Simulation summary

Q: What does r²SCAN give for Fe3Ni5 in I4/mmm?
A: The unit-cell volume is 176.2 Å³ and the number of formula units Z is 2.

Q: What does SevenNet-0+D3(BJ) (machine-learned potential) give for ZrSb2O6F2 in P-3m1?
A: The unit-cell volume is 162.8 Å³ and the number of formula units Z is 1.